Q: What does r2SCAN+rVV10 give for Cd₂ZnSe₂S (space group Cmc2₁)?
A: The bulk modulus B is 62 GPa.

Task: estimate the PET-OMat-S (machine-learned potential) result for MgZn₄Se₂Te₃ (space group R3m).
Answer: bulk modulus B 43 GPa

Q: What does DFT (PBEsol) give for LiInSi₂O₆ (space group C222)?
A: The bulk modulus B is 97 GPa.

Task: estimate the r2SCAN+U result for Y₂Co(SO₄)₂(TeO₃)₂ (space group P1̄).
Answer: bulk modulus B 36 GPa

Task: estimate the PET-MAD-S 1.6 (machine-learned potential) result for LaScRh (space group P4/nmm) (remark: doubtful: it relaxed to a cell whose proportions differ from the given one's by over 8%).
Answer: bulk modulus B 71 GPa

Q: What does r2SCAN meta-GGA give for magnesium platinum aluminum silicide (Mg₄Pt₂AlSi) (space group P6̄m2)?
A: The bulk modulus B is 103 GPa.

Task: estimate the r2SCAN+rVV10 result for C₁₀H₇BrN₂O₂ (space group P1̄).
Answer: bulk modulus B 12 GPa

Q: What does r2SCAN meta-GGA give for the Ca-Cu-Al compound CaCuAl (space group Pnma)?
A: The bulk modulus B is 62 GPa.

Task: estimate the r2SCAN meta-GGA result for the Mg-Au-Al compound MgAu₄Al (space group C2/m).
Answer: bulk modulus B 125 GPa

Q: What does SevenNet-l3i5 (machine-learned potential) give for tantalum chromium aluminum carbide (TaCr₃Al₂C₂) (space group P3m1)?
A: The bulk modulus B is 169 GPa.

Task: estimate the PET-MAD-S 1.6 (machine-learned potential) result for Ba₂Zn₄AlGaIn₂ (space group Amm2).
Answer: bulk modulus B 45 GPa

Q: What does r2SCAN+rVV10 give for CuC₆O₄N₈H₄ (space group P1̄)?
A: The bulk modulus B is 26 GPa.

Task: estimate the r2SCAN meta-GGA result for the Ca-Al-Sn compound Ca₄AlSn₃ (space group Pmm2).
Answer: bulk modulus B 41 GPa

Task: estimate the MACE-MPA-0 (machine-learned potential) result for Co5Ir (space group P4/mmm).
Answer: bulk modulus B 220 GPa

Task: estimate the MACE-MPA-0 (machine-learned potential) result for Tl2CuCl2Br2 (space group I4/mmm).
Answer: bulk modulus B 14 GPa

Task: estimate the r2SCAN meta-GGA result for the Gd-Rh compound GdRh₂ (space group Fd3̄m).
Answer: bulk modulus B 163 GPa